First-principles data

According to r2SCAN, Na2Li2Zn15 (R-3m) has an unscreened plasma frequency ω_p from the r²SCAN functional of 5.26 eV, a 300 K resistivity of 8-nm-wide square nanowires calculated with the r²SCAN functional of 27.2 micro-ohm cm, a phonon contribution to the resistivity at 77 K (Ziman formula, r2SCAN meta-GGA) of 3.31 micro-ohm cm, an electron mean free time in the Drude model at 300 K of 9.6 fs, a r2SCAN relative temperature coefficient of the electron-phonon resistivity, d(ln ρ)/dT, at 300 K of 0.355 % per K and a maximum-to-minimum directional resistivity ratio from the r²SCAN functional of 1.41.